Simulation summary

formula & symmetry & functional & remark & result \\
\hline
ZnInGaTe2Se2 & No. 1 & r2SCAN and r2SCAN+rVV10 & signs depend on the cell's orientation & electrons' part of the Pockels coefficient (r52) -3.99 pm/V; electrons' part of the Pockels coefficient (r41) -3.88 pm/V; electrons' part of the Pockels coefficient (r63) -4.09 pm/V; electrons' part of the Pockels coefficient (r43) -0.52 pm/V; electrons' part of the Pockels coefficient (r22) -0.40 pm/V; electrons' part of the Pockels coefficient (r32) -0.53 pm/V \\
Ba2BiInSe5 & No. 36 & r2SCAN and r2SCAN+rVV10 & signs depend on the cell's orientation & electrons' part of the Pockels coefficient (r51) 1.06 pm/V; electrons' part of the Pockels coefficient (r42) -0.69 pm/V; electrons' part of the Pockels coefficient (r33) -0.06 pm/V; electrons' part of the Pockels coefficient (r13) 0.88 pm/V; electrons' part of the Pockels coefficient (r23) -0.69 pm/V \\
HgAl2S4 & I-4 & r2SCAN & signs depend on the cell's orientation & electrons' part of the Pockels coefficient (r41) -2.19 pm/V; electrons' part of the Pockels coefficient (r63) -2.03 pm/V; electrons' part of the Pockels coefficient (r51) 0.60 pm/V; electrons' part of the Pockels coefficient (r13) 0.56 pm/V \\
Mg3CdTe4 & No. 115 & r2SCAN and r2SCAN+rVV10 & signs depend on the cell's orientation & electrons' part of the Pockels coefficient (r51) 2.43 pm/V; electrons' part of the Pockels coefficient (r13) 2.40 pm/V \\